First-principles data

According to r2SCAN, antiperovskite K3OBr has a bulk modulus of 23 GPa.

At the r2SCAN level, Co7Ga3 (C2/m) shows a magnetic moment of 1.08 μB/atom.

At the LMBJ level, K2MgCl2I2 (I4/mmm) shows an electron effective mass of 0.61 m_e.

According to r2SCAN, MgPdZn4 (F-43m) has a unscreened plasma energy of free electrons of 3.99 eV, a lowest plasmon of 13.04 eV, an interband onset of 0.49 eV, a sunlight absorbed by an opaque piece of 40 %, a daylight through a 10 nm film of 13 % and a mean interband ε2 from 800 to 2500 nm of 30.

At the r²SCAN+rVV10 level, CoAl(110) in contact with N-terminated TaN(10−12) (tungsten carbide type) shows a work of separation of 2.46 J/m², a work of adhesion (at most twice the metal's surface energy) of 2.46 J/m², a contact angle of 94.5 degrees and a spacing of 1.45 Å.

At the r²SCAN + SOC level, Rb2SBr6 (Fm-3m) shows a valence split off energy of 0.27 eV, a valence spin splitting of 0.00 meV, a valence spin splitting coefficient α of 0.00 eV Å, a conduction spin splitting of 0.00 meV and a conduction spin splitting coefficient α of 0.00 eV Å.

At the r2SCAN level, Pd3Zn (I4/mmm) shows a mean interband ε2 from 800 to 2500 nm of 35.

According to r²SCAN+U, BaMnSi3O9 (P-6c2) has a shear modulus of 67.7 GPa, a Young's modulus of 173 GPa, a Poisson ratio of 0.28, a density of 3.86 g/cm³, a hydrostatic bulk modulus of 130 GPa and a universal anisotropy index of 0.01.